* Ti9Pt7N2 (Pm-3m, No. 221): DFT-PBEsol (remark: the magnetic order is undecided) max. atomic moment 0.10 Bohr magnetons, μ_0M_s 0.05 T, magnitude of the spin polarization at the Fermi level 18 %, magnetic energy difference ΔE = E_other − E_FM (lowest-energy other order) 0.0 meV per magnetic atom
* L21 Ir2MnGa: DFT (r2SCAN) max. atomic moment 3.78 Bohr magnetons, μ_0M_s 0.00 T, magnitude of the spin polarization at the Fermi level 0.00 %, magnetic energy difference ΔE = E_other − E_FM (lowest-energy other order) -19 meV per magnetic atom